Be1 S3 Zn2 (P3m1) / GW (G₀W₀@PBE) / calculated band gap: 4.10 eV
sodium chloride, at p = 6 GPa / GW (G₀W₀@PBEsol) / calculated band gap: 8.68 eV [experimental value: NaCl (NaCl structure, Fm-3m) at ambient pressure: band gap = 8.5 eV (approximate value)]
Al3AsSb2 (P3m1) / PBEsol / calculated band gap: 0.39 eV
Ga2 In1 N3 (P-3m1) / HSEsol / calculated band gap: 1.60 eV